DFT results

* HgZn2Te3 (space group #9): G0W0 from r²SCAN (with r²SCAN's spin-orbit coupling added) computed min. direct gap (G0W0, incl. SOC) 1.30 eV, smallest vertical gap minus band gap by single-shot GW including spin-orbit effects 0.00 eV
* Zr3GeO8 (space group #121): G0W0 from r²SCAN (with r²SCAN's spin-orbit coupling added) computed min. direct gap (G0W0, incl. SOC) 6.34 eV, smallest vertical gap minus band gap by single-shot GW including spin-orbit effects 0.19 eV
* CdGa4Sb4S (space group #160): G0W0 from r²SCAN (with r²SCAN's spin-orbit coupling added) computed min. direct gap (G0W0, incl. SOC) 0.53 eV, smallest vertical gap minus band gap by single-shot GW including spin-orbit effects 0.00 eV
* Zn5TeSe4 (space group #119): G0W0 from r²SCAN (with r²SCAN's spin-orbit coupling added) computed min. direct gap (G0W0, incl. SOC) 2.22 eV, smallest vertical gap minus band gap by single-shot GW including spin-orbit effects 0.00 eV
* NaYCd2Te2Se2 (space group P-3m1): G0W0 from r²SCAN (with r²SCAN's spin-orbit coupling added) computed min. direct gap (G0W0, incl. SOC) 2.43 eV, smallest vertical gap minus band gap by single-shot GW including spin-orbit effects 0.04 eV
* Hg3Zn2Be5Te10 (space group #122): G0W0 from r²SCAN (with r²SCAN's spin-orbit coupling added) computed min. direct gap (G0W0, incl. SOC) 2.09 eV, smallest vertical gap minus band gap by single-shot GW including spin-orbit effects 0.00 eV
* Sn2Sb2Te5 (space group P-3m1): G0W0 from r²SCAN (with r²SCAN's spin-orbit coupling added) computed min. direct gap (G0W0, incl. SOC) 0.44 eV, smallest vertical gap minus band gap by single-shot GW including spin-orbit effects 0.03 eV